Computed values

| crystal | symmetry | theory | electronic specific heat coefficient [mJ/(mol K²)] |
|---|---|---|---|
| HfZrTiN₂ | Cm | PBEsol+DMFT | 5.200 |